Computed values

Within r²SCAN, Cs2MgFe(CN)6 (Fm-3m) is found to have a conduction-band Fröhlich electron–phonon coupling constant of 9.99, a hole Fröhlich coupling constant of 13.6 and an effective longitudinal optical phonon frequency of 19 meV. TlCuSe (P4/nmm) was studied in r²SCAN+rVV10, where its inverse volume compressibility equals 34.7 GPa. Within r²SCAN, Ba3Pd2Ag (R-3c) (remark: metallic, and in good metals electrons carry most of the heat) is found to have a bulk/shear modulus ratio of 2.97, a vl of 2.86 km/s, a shear-wave speed cs of 1.38 km/s, a vm of 1.55 km/s, a T_Debye of 144 K and a minimum lattice thermal conductivity κ_min of 0.30 W/m·K. CsLiMnTe2 (I-4m2) was studied in r²SCAN, where its AFM–PM transition temperature TN equals 116 K, its T_ord (mean field) equals 277 K, its Curie–Weiss θ equals -266 K, its spin wave (SW) bandwidth WSW equals 31 meV and its maximum magnon velocity v_max equals 14 km/s. Within r²SCAN+U, Ca2LaFe3O8 (Pmc21) is found to have a mean Ca Bader volume of 11.7 Å^3, a mean La Bader volume of 17.4 Å^3, a mean Fe Bader volume of 8.2 Å^3 and a mean O Bader volume of 13.4 Å^3. ErReB4 (Pbam) was studied in r²SCAN, where its unscreened plasma energy of the conduction electrons equals 2.63 eV, its minimum unscreened plasma energy over polarizations equals 2.07 eV, its lowest plasmon excitation energy equals 22.21 eV, its solar-weighted absorptance of an optically thick sample equals 53 %, its VLT (10 nm film) equals 28 % and its width of the energy range where the principal components of Re ε differ in sign equals 0.00 eV. Within HSE, As on Si's site next to interstitial Si in diamond cubic Si (Fd-3m) (remark: As_Si–Si_i(-1) has rearranged away from the named sites) is found to have a total spin moment for q = -1 of 0 Bohr magnetons. La4SiTe2S (P2/m) was studied in r²SCAN+rVV10, where its density of states at the Fermi energy equals 0.42 per eV per atom. the rhombohedral MoS2(0001)/SrF2(111) heterojunction was studied in r²SCAN+rVV10 with HSE06 band edges, where its valence band step from SrF2 to MoS2 equals 3.84 eV and its conduction band step from SrF2 to MoS2 equals -3.82 eV. K3AcBi2S6 (C2/m) was studied in r²SCAN+rVV10, where its energy offset between the first and second valence bands equals 0.06 eV. CaSc5Mn3 (P1) was studied in r²SCAN, where its mass density equals 3.27 g/cm3, its energy above the lowest-energy combination of other phases equals 122 meV per atom, its cohesive energy per atom equals 3.49 eV atom⁻¹ and its density of states at the Fermi energy equals 0.95 per eV per atom. PbAs2Po4 (C2/m) was studied in r²SCAN+rVV10, where its calculated energy band gap equals 0.19 eV. Within r²SCAN, MgRh3C (Pm-3m) is found to have an imaginary dielectric function ε2 (interband only) at 0.5 eV of 19, an imaginary dielectric function ε2 (interband only) at 0.75 eV of 16, an imaginary dielectric function ε2 (interband only) at 1 eV of 23, an imaginary dielectric function ε2 (interband only) at 1.25 eV of 25, an imaginary dielectric function ε2 (interband only) at 1.5 eV of 29 and an imaginary dielectric function ε2 (interband only) at 2 eV of 33. NiFeGaO4 (Imma) (at 300 K) was studied in r²SCAN+U, where its cubic anharmonic force as a percentage of the harmonic force at classical thermal displacements equals 16, its four-phonon share of heat-carrying phonon scattering in per cent equals 3 and its Wigner coherence term as a percentage of total κL equals 2. Within r²SCAN+D3(BJ), As2Se3 (P-3m1) (+0.8% (0001) biaxial strain) is found to have an elastic strain energy of 1.197 meV per atom and an average of the two in-plane principal stresses (tension taken as positive) of 1.019 GPa. Within HSE, ZrTe3O8 (Ia-3) is found to have a calculated energy band gap of 5.17 eV.